Computed values

Crystal, Space group, System, Theory, Remark, Result
Dy2Co3Ga9, No. 63, -, r2SCAN, -, partial DOS of Dy 5d states at E_F per eV and Dy atom 0.47; partial DOS of Co 3d states at E_F per eV and Co atom 0.73; partial DOS of Ga 4s states at E_F per eV and Ga atom 0.022; partial DOS of Ga 4p states at E_F per eV and Ga atom 0.16
VPd4Au3, No. 69, under biaxial strain of -1% in the (001) plane, PBEsol, -, DOS within ~0.4 eV of E_F 0.779 states/eV per atom; maximum local spin moment 1.296 μ_B; mean in-plane stress (negative in compression) -1.913 GPa
MgPb3SnSe5, No. 160, -, r2SCAN, -, harmonic mean of the directional hole effective masses 0.150 m0
Ba2NbWN5, Cmc21, -, r2SCAN + SOC, -, SOC-corrected r2SCAN band gap 2.08 eV
CuIn5Te8, No. 111, -, r2SCAN+rVV10 and r2SCAN, signs depend on the cell's orientation, "piezoelectric polarisation per unit strain, e14 -0.16 C/m²; piezoelectric polarisation per unit strain, e36 -0.16 C/m²"
cubic gallium(III) nitride, -, "vacancy on the gallium sublattice (V_Ga), growth conditions most conducive to defect formation", r2SCAN with HSE06 band edges, -, formation energy (E_F = E_g/2) 6.96 eV
C22H26CdN4O6, No. 5, -, r2SCAN, -, r²SCAN bandgap excluding SOC 4.13 eV
Na3ScSb2Te6, No. 12, -, r2SCAN+rVV10, -, electron density-of-states effective mass 2.6 m0; effective density of states for electrons at T = 300 K 1.1e+20 cm⁻³; E_CB2 − E_CB1 0.12 eV; hole effective mass m_p* 0.32 m0; density of states effective mass of holes 0.65 m0; effective density of states in the valence band at 300 K 1.3e+19 cm⁻³
Rb6PtGe2S8, P-1, -, HSE06, -, theoretical E_g (direct) 3.34 eV; theoretical energy gap including spin-orbit interaction 3.28 eV
InAsS3, No. 36, selenium incorporated on the arsenic sublattice (Se_As), r2SCAN+rVV10 with HSE06 band edges, further charges may be stable, "ZPL energy for electron capture by the +1 charge state 0.80 eV; relaxation energy E_rel (electron capture, initial charge +1) 0.80 eV; average phonon energy ⟨ħω⟩ for electron trapping at a defect of charge +1 19 meV; lower bound on the Huang–Rhys factor S for electron capture in charge state +1 41.9; classical barrier for nonradiative electron capture in the +1 charge state 0.00 eV"
ZrSn3S6Te2, No. 156, -, r2SCAN+D3(BJ), -, cell volume per atom 25.0 Å³ per atom
V6PdPt, No. 200, -, r2SCAN, -, density of states at the Fermi level 0.98 per eV per atom